Calculated properties

C11H12O3 (P21) by r²SCAN+rVV10 → cell volume V (52 atoms) 441.0 Å³
MoMnIrGe (F-43m) by PET-OMat-S (machine-learned potential) → cell volume V (Z = 4) 226.3 Å³
SnSiS2Te2 (P21) by rev-vdW-DF2 → cell volume V 374.1 Å³, number of formula units Z 2
ordered CdS0.6Te0.4 (I-4m2) by Stillinger-Weber (force field) → cell volume V 564.3 Å³, number of atoms in the cell 20
Ag2SiTe3 (Cmc21) by SevenNet-0 (machine-learned potential) → cell volume V (24 atoms) 751.1 Å³
BaHfSe3 (Cmcm) by DFT (PBEsol) → cell volume V (Z = 4) 572.7 Å³
ordered Si2.5Ge0.5C (I-42m) by DFT-LDA → cell volume V (16 atoms) 229.7 Å³
Ge5Si2C3 (R3m) by DFT (PBE) → cell volume V (hexagonal axes, Z = 3) 465.5 Å³
MgBeHg4S6 (Cm) by PET-OMat-S (machine-learned potential) → cell volume V 567.5 Å³, number of formula units Z 2
KY2NiO5 (Pnma) by r²SCAN+U → cell volume V 475.6 Å³, number of atoms in the cell 36
CsRbH2Cl4 (I422) by DFT (PBEsol) → cell volume V 441.6 Å³, number of atoms in the cell 16
NiAg3 (Cmmm) by DFT (PBE) → cell volume V 128.3 Å³, number of formula units Z 2